Simulation summary

crystal & space group & case & theory & remark & result \\
\hline
Sr2TiPbO6 & R-3, rhombohedral & - & HSE06 hybrid DFT & doubtful: it includes the strain energy of another functional's geometry & formation enthalpy -2.46 eV per atom \\
YCo2Ni & R-3m, rhombohedral & - & r2SCAN meta-GGA & - & total magnetic moment per atom 0.00 μ_B/atom \\
cubic In2O3 & - & Al_In-Zn_In associate & PBE0 & - & complex binding energy (Al_In (q = 0) + Zn_In (q = 0) ⇌ (Al_In-Zn_In) (q = 0), energy released on pairing) 0.30 eV; complex binding energy (Al_In (q = 0) + Zn_In (q = -1) ⇌ (Al_In-Zn_In) (q = -1), energy released on pairing) 0.01 eV \\
Hf3Co2Ru & P4/mmm, tetragonal & - & r2SCAN meta-GGA & - & formation enthalpy -0.55 eV per atom \\
NiSi64 & P-43m & (111) surface, ending in 16 Si over 16 Si, 16 Si, 16 Si and Ni, from the bulk band edges & r2SCAN meta-GGA & - & conduction band minimum below the vacuum level 4.65 eV \\
Fe2Pt5Ni2Si & P4/mmm, tetragonal & - & OFR2 & - & total magnetic moment per atom 0.87 μ_B/atom \\
RbBaBiO4 & I4mm, tetragonal & - & r2SCAN meta-GGA & - & hull distance 0.0 meV per atom; E_coh 4.16 eV per atom; volumetric mass density 6.66 g/cm³; SOC-corrected formation energy -1.751 eV per atom \\
ordered GaSb0.75As0.25 & P-43m, cubic & Va_As center, defect formation energy minimized over growth conditions & r2SCAN+rVV10 with HSE06 band edges & further charges may be stable & charge-state +3 formation energy (EF at the VB maximum) 3.29 eV; charge-state +2 formation energy (EF at the VB maximum) 3.20 eV; charge-state +1 formation energy (EF at the VB maximum) 2.69 eV; charge-state 0 formation energy (EF at the VB maximum) 2.98 eV; charge-state -1 formation energy (EF at the VB maximum) 3.10 eV; charge-state -2 formation energy (EF at the VB maximum) 3.84 eV \\